{"compound": "AlIn2N3", "space_group": "No. 164", "method": "SG4", "cell volume V (Z = 1) [Å³]": 66.57}
{"compound": "ordered Si0.5Ge0.5O2", "space_group": "No. 119", "method": "rigid-ion Morse (force field)", "cell volume V (12 atoms) [Å³]": 114.9}
{"compound": "4H diamond (C)", "space_group": "No. 194", "method": "TPSS", "cell volume V (8 atoms) [Å³]": 45.57}
{"compound": "Au4In7Sb", "space_group": "Amm2", "method": "r2SCAN", "cell volume V (24 atoms) [Å³]": 578.8}
{"compound": "Cu2SnS3", "space_group": "Cc", "method": "r2SCAN0", "cell volume V [Å³]": 481.0, "number of atoms in the cell": 24}
{"compound": "Au5Mo", "space_group": "No. 189", "method": "PBEsol", "cell volume V [Å³]": 100.2, "number of atoms in the cell": 6}
{"compound": "CaAl2Cu4", "space_group": "I4/mmm", "method": "PBEsol", "cell volume V [Å³]": 205.6, "number of formula units Z": 2}
{"compound": "Ni2MgCa2", "space_group": "No. 15", "method": "r2SCAN", "cell volume V [Å³]": 421.6, "number of atoms in the cell": 20, "volume per atom [Å³]": 21.08}
{"compound": "BiAlO3", "space_group": "No. 12", "method": "r2SCAN", "cell volume V (20 atoms) [Å³]": 243.4}
{"compound": "IrGdSi3", "space_group": "No. 107", "method": "PBEsol", "cell volume V (Z = 2) [Å³]": 169.6}
{"compound": "AsSe2", "space_group": "No. 5", "method": "r2SCAN+D3(BJ)", "cell volume V [Å³]": 632.6, "number of atoms in the cell": 24}
{"compound": "AlSc4SeS2", "space_group": "No. 10", "method": "vdW-DF2", "cell volume V [Å³]": 167.1, "number of atoms in the cell": 8}
{"compound": "SnPb5S5Se", "space_group": "No. 156", "method": "PBEsol", "cell volume V (Z = 1) [Å³]": 309.2}
{"compound": "Sc2InN3", "space_group": "No. 156", "method": "PBE", "cell volume V (6 atoms) [Å³]": 89.99}
{"compound": "TcRb2OF4", "space_group": "No. 63", "method": "r2SCAN", "cell volume V [Å³]": 609.9, "number of formula units Z": 4}
{"compound": "Cs2C3O7", "space_group": "P21", "method": "r2SCAN", "cell volume V (Z = 2) [Å³]": 451.9, "volume per atom [Å³]": 18.83}